La2Ni2Zn (Cmmm) by r2SCAN → electric field gradient V_zz at La 7.78 ×10²¹ V/m², EFG asymmetry parameter η at the La site 0.70, magnitude of C_Q(La) 38.8 MHz, highest NQR transition frequency for La 7.88 MHz, electric field gradient V_zz at Ni 5.93 ×10²¹ V/m², EFG asymmetry parameter η at the Ni site 0.49
Na2Cu2TeO6 (C2/m) by r²SCAN+U → electric field gradient V_zz at Na -0.97 ×10²¹ V/m², EFG asymmetry parameter η at the Na site 0.42, magnitude of C_Q(Na) 2.43 MHz, highest NQR transition frequency for Na 1.25 MHz, electric field gradient V_zz at Cu -14.9 ×10²¹ V/m², EFG asymmetry parameter η at the Cu site 0.16
orthorhombic La1 Ru1 Y2 (Pnma) by r2SCAN → electric field gradient V_zz at La 18.3 ×10²¹ V/m², EFG asymmetry parameter η at the La site 0.39, magnitude of C_Q(La) 90.9 MHz, highest NQR transition frequency for La 19.2 MHz, electric field gradient V_zz at Y -6.18 ×10²¹ V/m², EFG asymmetry parameter η at the Y site 0.65
hexagonal Ge1 Ni3 Zr2 (P63/mmc) by r2SCAN → electric field gradient V_zz at Zr -3.24 ×10²¹ V/m², EFG asymmetry parameter η at the Zr site 0.00, magnitude of C_Q(Zr) 13.8 MHz, highest NQR transition frequency for Zr 4.14 MHz, electric field gradient V_zz at Ni 1.39 ×10²¹ V/m², EFG asymmetry parameter η at the Ni site 0.63
FeScF6 (Fm-3m) by r²SCAN+U → electric field gradient V_zz at Fe 0.00 ×10²¹ V/m², electric field gradient V_zz at Sc 0.00 ×10²¹ V/m², electric field gradient V_zz at F 9.17 ×10²¹ V/m², EFG asymmetry parameter η at the F site 0.00
Mn3ZnC (Pm-3m) by r2SCAN → electric field gradient V_zz at Mn -9.00 ×10²¹ V/m², EFG asymmetry parameter η at the Mn site 0.00, magnitude of C_Q(Mn) 71.8 MHz, highest NQR transition frequency for Mn 21.5 MHz, electric field gradient V_zz at Zn 0.00 ×10²¹ V/m², electric field gradient V_zz at C 0.00 ×10²¹ V/m²
cubic Ba1 Sn12 Zn4 (Im-3) by r2SCAN → electric field gradient V_zz at Ba 0.00 ×10²¹ V/m², electric field gradient V_zz at Zn 1.88 ×10²¹ V/m², EFG asymmetry parameter η at the Zn site 0.00, magnitude of C_Q(Zn) 5.55 MHz, highest NQR transition frequency for Zn 1.66 MHz, electric field gradient V_zz at Sn -10.2 ×10²¹ V/m²
tetragonal Ni2 Rh1 Ti1 (P4/mmm) by r2SCAN → electric field gradient V_zz at Ti 0.77 ×10²¹ V/m², EFG asymmetry parameter η at the Ti site 0.00, magnitude of C_Q(Ti) 4.61 MHz, highest NQR transition frequency for Ti 0.988 MHz, electric field gradient V_zz at Ni 2.33 ×10²¹ V/m², EFG asymmetry parameter η at the Ni site 0.14